Calculated properties

Formula  Symmetry  Functional  Result
ordered CdS₀.₅Te₀.₅  No. 123  SevenNet-l3i5 (machine-learned potential)  volume of the conventional unit cell (4 atoms) 99.96 Å³; volume per atom 24.99 Å³
PbTiScN  No. 187  DFT-PBEsol  volume of the conventional unit cell (Z = 4) 253.1 Å³; volume per atom 15.82 Å³